1. AlZnZr₂ [Pmmm]: DFT-HSE06 unit cell volume 75.48 Å³, number of formula units Z 1, volume per atom 18.87 Å³
2. tritin tetraoxide [P2₁/c]: r2SCAN+rVV10 unit cell volume 226.0 Å³, number of formula units Z 2, volume per atom 16.14 Å³
3. rh-diindium trioxide: SevenNet-l3i5+D3(BJ) (machine-learned potential) unit cell volume (hexagonal axes) 391.2 Å³, number of formula units Z 6
4. GaAuMg₂Se₄ [I-42m]: MN15 unit cell volume (Z = 2) 405.0 Å³
5. Sn₂RuIrCa [I-4m2]: revTPSS unit cell volume 214.5 Å³, number of atoms in the cell 10
6. SrCdF4 [I41/a]: DFT-PBEsol unit cell volume 349.9 Å³, number of atoms in the cell 24
7. YNi3Ag2 [P6/mmm]: DFT-PBEsol unit cell volume (6 atoms) 93.03 Å³
8. Co₃MoB₂ [P6/mmm]: DFT-r2SCAN unit cell volume 56.70 Å³, number of atoms in the cell 6
9. LaRuSi [P4/nmm]: DFT-r2SCAN unit cell volume (6 atoms) 129.7 Å³, volume per atom 21.61 Å³
10. Hf4C3N [Pm-3m]: DFT-r2SCAN unit cell volume 98.10 Å³, number of formula units Z 1
11. Sn₃HgSbP [P2₁/m]: DFT-r2SCAN unit cell volume 334.8 Å³, number of atoms in the cell 12
12. Ti8In [I4/mmm]: DFT-PBEsol unit cell volume (18 atoms) 307.8 Å³, volume per atom 17.10 Å³